Simulation summary

At the r2SCAN level, cubic TiFe3Co4 (space group Im-3m) shows a conventional cell volume of 189.3 Å³ and a number of atoms in the cell of 16.
At the r2SCAN level, cubic Mg6TiO8 (space group Fm-3m) shows a conventional cell volume of 598.5 Å³ and a number of atoms in the cell of 60.